| formula | symmetry | case | method | remark | electronic heat capacity coefficient [mJ/(mol K²)] | experimental value |
|---|---|---|---|---|---|---|
| Ru2CoNi2Al5 | P4/mmm | - | PBEsol+DMFT | - | 16.15 | - |
| dititanium carbide (Ti2C) | P-31m | - | PBEsol+DMFT | - | 12.126 | - |
| Y2Pt3PdSi2 | P3m1 | - | PBEsol+DMFT | - | 8.592 | - |
| Pd5PbSb | P4/mmm | - | PBEsol+DMFT | doubtful: differences from other cells or methods may come from unequal k-meshes, smearings or other settings | 6.874 | - |
| cobalt disilicide (CoSi2) | I4/mcm | - | PBEsol+DMFT | - | 2.856 | CoSi2 (Fm-3m): Sommerfeld coefficient = 3.69 mJ/(mol K²) (low-temperature specific heat) |
| Hf4PtCo | P4/mmm | - | PBEsol+DMFT | - | 19.512 | - |
| Ti2WIn | P4/mmm | - | PBEsol+DMFT | - | 6.964 | - |
| TaMo2B2 | P4/mbm | - | PBEsol+DMFT | - | 6.800 | - |
| VPd2Pt | P4/mmm | - | PBEsol+DMFT | - | 50.56 | - |
| TiNbC | R-3m | - | PBEsol+DMFT | - | 4.704 | - |
| Ca2Rh3Zn | R-3m | [0001] axis strained uniaxially by -1% | PBEsol+DMFT | - | 8.628 | - |
| gadolinium copper oxide (Gd2CuO4) | I4/mmm | [100] axis strained uniaxially by -0.8% | PBEsol+DMFT | - | 3.437 | - |
| Ta2CrIr | P4/mmm | - | PBEsol+DMFT | - | 7.060 | - |
| ScPdNiGa | F-43m | (110) surface, 4.3 Å film | PBEsol+DMFT | - | 4.512 | - |
| LaCoZn3 | Pm-3m | at 5 GPa | PBEsol+DMFT | - | 15.075 | - |
| HfCoGa2 | Cmcm | (100) in-plane biaxial strain of -1% | PBEsol+DMFT | - | 4.628 | - |
| V3Mn3Sb2 | R32 | - | PBEsol+DMFT | - | 30.752 | - |
| FeS2I | C2/m | +1.5% biaxial strain in the (001) plane | PBEsol+DMFT | - | 13.848 | - |
| WRh | Amm2 | keeping the CrRh lattice | PBEsol+DMFT | - | 4.364 | - |
| WMoRuNi | Pmm2 | - | PBEsol+DMFT | - | 10.176 | - |
| CuTi2Sb3 | P-4m2 | +5.4% shear strain between [100] and [001] | PBEsol+DMFT | - | 14.982 | - |
| TiTaMnNi | F-43m | keeping the TiTaMnIr lattice | PBEsol+DMFT | - | 14.152 | - |
| Mn3B4 | Immm | (010) in-plane biaxial strain of +2% | PBEsol+DMFT | - | 74.13 | - |
| Ti2CoZn (110) | P4/mmm | 6.3 Å slab | PBEsol+DMFT | - | 14.788 | - |
| Co3N | P6322 | -1.6% biaxial strain in the (10-10) plane | PBEsol+DMFT | - | 40.08 | - |
| TiNbAu | P4/nmm | - | PBEsol+DMFT | - | 7.116 | - |
| SrNi2B2N | I4/mmm | keeping the SrRh2B2N lattice | PBEsol+DMFT | - | 8.148 | - |
| 1T-molybdenum(IV) telluride (MoTe2) | - | keeping the VTe2 lattice | PBEsol+DMFT | - | 4.815 | - |
| Sc2CoGa | P4/mmm | - | PBEsol+DMFT | - | 12.448 | - |
| YRuPt | Imma | - | PBEsol+DMFT | - | 6.198 | - |
| ordered Ru2Ge0.5Si0.5 | P4/mmm | - | PBEsol+DMFT | - | 11.055 | - |
| WMo2Cr | F-43m | (110) surface, 6.5 Å film | PBEsol+DMFT | - | 21.460 | - |